We ran r²SCAN+D4 on K2HOCl [P21/m] and found that its unit cell volume is 206.8 Å³ and its number of atoms in the cell is 10.
When CuMo17N36 [R3m] is calculated with r2SCAN meta-GGA, the conventional cell volume (hexagonal axes) is 1534 Å³, the number of formula units Z is 3 and the volume per atom is 9.470 Å³.
When CaYSeS [P4mm] is calculated with SevenNet-0 (machine-learned potential), the cell volume V (8 atoms) is 188.3 Å³.
We ran r²SCAN+rVV10 on TiSn15Te16 [Im-3m] and found that its unit cell volume is 2004 Å³ and its number of formula units Z is 2.
We ran r2SCAN meta-GGA on CsVWO6 [Cc] and found that its volume of the conventional unit cell (36 atoms) is 527.8 Å³ and its volume per atom is 14.66 Å³.
We ran HSE06 hybrid DFT on SrZn2AlGe [Fmm2] and found that its cell volume V (Z = 4) is 414.9 Å³.
When RbCdVSe4 [I-4] is calculated with r²SCAN+rVV10, the conventional cell volume (Z = 2) is 410.6 Å³.
We ran HSE12s on SrMg2Bi2 [P-3m1] and found that its cell volume (Z = 1) is 160.3 Å³.
When WMoRu5Ir [C2] is calculated with DFT (PBEsol), the volume of the conventional unit cell (Z = 6) is 666.4 Å³.
We ran PW91 on TaW [R-3m] and found that its unit cell volume (hexagonal axes, 6 atoms) is 105.4 Å³ and its volume per atom is 17.57 Å³.
We ran rigid-ion Morse (force field) on Ba3Sn2TiO9 [P4/mmm] and found that its unit cell volume (15 atoms) is 204.7 Å³.
We ran HSE06 hybrid DFT on La2Cu2GeSn [P-6m2] and found that its volume of the unit cell is 142.3 Å³ and its number of formula units Z is 1.
We ran DFT-LDA on BaMn2P2 [I4/mmm] and found that its unit-cell volume (10 atoms) is 172.5 Å³ and its volume per atom is 17.25 Å³.
When InGa4AlN6 [P3m1] is calculated with LAK, the volume of the unit cell (Z = 1) is 147.2 Å³.
When AgCuGeSe3 [Cc] is calculated with DFT (PBEsol), the cell volume V is 550.2 Å³ and the number of atoms in the cell is 24.
We ran TM on KRb3AuICl2 [Pm] and found that its conventional cell volume (Z = 1) is 306.7 Å³ and its volume per atom is 38.34 Å³.